rhombohedral ordered LaAl0.5Ga0.5O3 [R-3] by r2SCAN-L → cell volume (hexagonal axes) 341.1 Å³, number of atoms in the cell 30
MgZn2-type Mg2Eu by r2SCAN meta-GGA → cell volume 350.9 Å³, number of formula units Z 4
tetragonal Pb2SnTiO6 [I4mm] by DFT (PBEsol) → cell volume (Z = 2) 258.7 Å³
orthorhombic Sn3SiGe2C2 [Cmm2] by r2SCAN meta-GGA → cell volume 317.0 Å³, number of formula units Z 2
ZrScV10 [C2/m] by DFT (PBEsol) → cell volume (Z = 2) 345.1 Å³
La2TiFeO6 [P4/mmm] by DFT (PBEsol) → cell volume 114.4 Å³, number of atoms in the cell 10, volume per atom 11.44 Å³
triclinic Mg11BeSi12SbAs23 [P1] by r2SCANh → cell volume (Z = 1) 1110 Å³
zinc-blende BeSe [F-43m] by r2SCAN meta-GGA → cell volume 137.9 Å³, number of formula units Z 4